{"formula": "MnSn3S6", "sg": "P21/m", "xc": "r²SCAN", "distance to the next valence band of its spin [eV]": 0.05}
{"formula": "Mn2O3", "sg": "C2/c, No. 15", "xc": "r2SCAN+U", "distance to the next valence band of its spin [eV]": 0.40}
{"formula": "NpPaO4", "sg": "R-3m, No. 166", "xc": "r²SCAN", "distance to the next valence band of its spin [eV]": 0.07}
{"formula": "HfMnSr2O6", "sg": "I4/m, No. 87", "xc": "r2SCAN+U", "distance to the next valence band of its spin [eV]": 0.00}